First-principles data

When C14H24Cl12MnN8Nb6 in Fm-3m is calculated with r2SCAN + SOC, the spin part of the magnetisation is 0.06 T.
We ran r2SCAN + SOC on Ag1 Ga1 Te4 Zn2 in I-42m and found that its S_undoped(600 K) is -556 μV/K and its S_undoped(900 K) is -343 μV/K.
When Cl4 Cu2 Zn1 in I-42m is calculated with PET-OMat-S (machine-learned potential), the wavenumber of the lowest-lying optical phonon at the Brillouin zone centre (negative if imaginary) is 43.76 1/cm.
We ran PBEsol on La1 Mg1 N1 O1 in Pmc21 and found that its elastic Debye temperature θ_D is 308.1 K.
Experiment gives InS (Pnnm) a band gap of 1.9 eV (orthorhombic). We ran MN12-SX on orthorhombic InS in Pnnm and found that its calculated band gap E_g is 1.72 eV.
We ran r²SCAN on the La1 Mg2 Ni2(010) surface in C2/m (top layer La1 Mg2 Ni2, then La1 Mg2 Ni2) and found that its surface energy σ is 1.12 J m-2.
When Cu2 Lu1 O2 Sc1 Te2 in P4mm is calculated with PBEsol, the elastic Debye temperature θ_D is 275.8 K.
We ran r²SCAN on the As1 La1 Ni1 Rh1 Sn1(100) surface in P4/nmm (12.8 Å film) and found that its work function φ is 3.89 eV.
We ran r²SCAN on Ti4NbGe3 in I4/mcm and found that its incompressibility is 148 GPa.
We ran r²SCAN on Ag3 Ga8 Tb3 in Immm and found that its ε″ (interband, 0.5 eV) is 51, its ε″ (interband, 0.75 eV) is 40, its ε″ (interband, 1 eV) is 36, its ε″ (interband, 1.25 eV) is 36, its ε″ (interband, 1.5 eV) is 33 and its ε″ (interband, 2 eV) is 33.
We ran r²SCAN on Al1 La2 Pd2 in C2/c and found that its CIE L* is 80, its a* is -1, its colour coordinate b* is 14 and its C* value in CIELAB color space is 15.
We ran r²SCAN on C3 Cr1 Sc3 in Cmcm and found that its ħω_p is 2.03 eV, its root mean square (RMS) electron velocity on the Fermi surface is 2.48 ×10⁵ m/s, its λ × ρ_0 is 33.1 ×10⁻¹⁶ Ω m², its min. plasma freq. is 1.37 eV, its highest plasma frequency ω_p in any direction is 2.89 eV and its ρ × λ (best axis) is 18.1 ×10⁻¹⁶ Ω m².
When Li2 O6 Si1 W1 in R3 is calculated with LDA, the calculated band gap E_g is 3.03 eV.
We ran HSE06 + SOC on the MgS0.3125Te0.6875–ZnTe heterointerface, strained to ZnTe (001) and found that its CBO (ZnTe − MgS0.3125Te0.6875) is 0.016 eV, its VBO (MgS0.3125Te0.6875 − ZnTe) is -0.715 eV, its calculated energy gap of MgS0.3125Te0.6875 is 2.688 eV and its calculated energy gap of ZnTe is 1.989 eV.
When Ca2 Pd7 Pt2 Sr1 in R-3m is calculated with r²SCAN, the shear modulus G is 37.1 GPa, the E is 101 GPa, the lateral contraction ratio ν is 0.36, the calculated density is 9.67 g cm⁻³, the bulk modulus B is 119 GPa and the elastic anisotropy (universal index) is 1.0.
We ran r2SCAN+rVV10 on the tetragonal MoO2(100)/LaPd3(100) interface and found that its work of separation W_sep is 1.59 J m-2, its minimum distance across the interface d_min is 2.25 Å and its contact potential difference is 3.16 eV.